First-principles data

Nb2W3Mo2 (C2/m) / r2SCAN / NN Mo–Mo separation 2.72 angstrom / NN W–Mo separation 2.75 angstrom / NN W–W separation 2.75 angstrom / NN Nb–W separation 2.77 angstrom
Zn5Ga4Al2 (C2/m) / r2SCAN / NN Ga–Ga separation 2.53 angstrom / NN Zn–Zn separation 2.60 angstrom / NN Zn–Ga separation 2.62 angstrom / NN Ga–Al separation 2.71 angstrom
NbNiAl (Imma) / r2SCAN / NN Ni–Ni separation 2.44 angstrom / NN Ni–Al separation 2.45 angstrom / NN Nb–Ni separation 2.84 angstrom
TaV3Se8 (P-6m2) / r2SCAN+rVV10 / NN V–Se separation 2.50 angstrom / NN Ta–Se separation 2.58 angstrom
Nb2Ni2Pd (P4/mbm) / r2SCAN / NN Ni–Ni separation 2.39 angstrom / NN Nb–Ni separation 2.48 angstrom / NN Ni–Pd separation 2.64 angstrom
Yb2Ag7 (Cmcm) / r2SCAN / NN Ag–Ag separation 2.72 angstrom / NN Yb–Ag separation 3.17 angstrom
SrTe3O8 (C2/c) / r2SCAN / NN Te–O separation 1.87 angstrom / NN Sr–O separation 2.49 angstrom
BaNi4Si4 (I4/m) / r2SCAN / NN Ni–Si separation 2.23 angstrom / NN Ba–Si separation 3.24 angstrom
Ti2V2Al3 (Cmmm) / r2SCAN / NN V–V separation 2.50 angstrom / NN Ti–V separation 2.62 angstrom / NN Al–Al separation 2.67 angstrom
Mg2IrPd (P4/mmm) / r2SCAN / NN Mg–Ir separation 2.67 angstrom / NN Mg–Pd separation 2.73 angstrom
CsSnTaS5 (P-1) / r2SCAN+rVV10 / NN Ta–S separation 2.31 angstrom / NN Sn–S separation 2.37 angstrom / NN Cs–S separation 3.51 angstrom
NaAlSi3O8 (P-1) / r2SCAN / NN Si–O separation 1.60 angstrom / NN Al–O separation 1.74 angstrom / NN Na–O separation 2.36 angstrom